Calculated properties

- Pd3ZnAl2 (space group P4/mmm): r2SCAN interband ε2 (3 eV) 4.4, interband ε2 (5 eV) 5.6
- BaZnAl (space group P-6m2, No. 187): r2SCAN interband ε2 (0.5 eV) 19, interband ε2 (0.75 eV) 30, interband ε2 (1 eV) 34, interband ε2 (1.25 eV) 25, interband ε2 (1.5 eV) 16, interband ε2 (2 eV) 6.1
- ScHf2NbC4 (space group P2/m, No. 10): r2SCAN interband ε2 (0.5 eV) 34, interband ε2 (0.75 eV) 29, interband ε2 (1 eV) 23, interband ε2 (1.25 eV) 21, interband ε2 (1.5 eV) 19, interband ε2 (2 eV) 16
- La4Ir7Ge6 (space group Im-3m, No. 229): r2SCAN interband ε2 (0.5 eV) 25, interband ε2 (0.75 eV) 34, interband ε2 (1 eV) 10, interband ε2 (1.25 eV) 9.8, interband ε2 (1.5 eV) 12, interband ε2 (2 eV) 25
- La2AgC (space group Cmcm, No. 63): r2SCAN interband ε2 (3 eV) 10, interband ε2 (5 eV) 5.2
- Hf2Zn (space group I4/mcm, No. 140): r2SCAN interband ε2 (0.5 eV) 70, interband ε2 (0.75 eV) 58, interband ε2 (1 eV) 46, interband ε2 (1.25 eV) 34, interband ε2 (1.5 eV) 32, interband ε2 (2 eV) 22
- ScCuZn11 (space group C2/m): r2SCAN interband ε2 (3 eV) 23, interband ε2 (5 eV) 4.6
- Y3PdTe2 (space group C2/m, No. 12): r²SCAN+rVV10 interband ε2 (0.5 eV) 54, interband ε2 (0.75 eV) 29, interband ε2 (1 eV) 15, interband ε2 (1.25 eV) 7.8, interband ε2 (1.5 eV) 5.0, interband ε2 (2 eV) 5.3